{"formula": "hexagonal PtSn(10-11)/rock-salt NiO(100) contact", "xc": "r2SCAN+rVV10 with HSE06 band edges", "remark": "this method failed a lab check: a barrier's change between two metals on one substrate", "φBn [eV]": 2.76, "φBp [eV]": 1.87}